Calculated properties

Q: What does r2SCAN+rVV10 give for Al3CuNi (P3m1) (partner: Al(111), face: (1 0 1))?
A: The adhesion energy per unit area on Al(111) calculated with r2SCAN+rVV10 is 2.86 J/m².